{"compound": "InAlSb2", "space_group": "R3m", "system": "Mg on In's site, in the growth that favours it most", "method": "r²SCAN+rVV10 with HSE06 band edges", "formation energy in the 0 charge state with the Fermi level at the valence band maximum [eV]": 0.70, "formation energy in the -1 charge state with the Fermi level at the valence band maximum [eV]": 0.73}